| crystal | space group | theory | Sommerfeld coefficient γ [mJ/(mol K²)] | observed |
|---|---|---|---|---|
| rhombohedral niobium carbide NbC | R-3m | PBEsol with the coupling to phonons | 5.10 | NbC (Fm-3m): Sommerfeld coefficient = 2.84 mJ/(mol K²) (nearly stoichiometric, composition closest to 1:1) |